Calculated properties

Ni3CoInBi in P-6m2 | HSE | unit cell volume: 84.23 Å³ | number of atoms in the cell: 6
Na6LiAgS4 in C2/m | PET-OMat-S (machine-learned potential) | unit cell volume (24 atoms): 565.2 Å³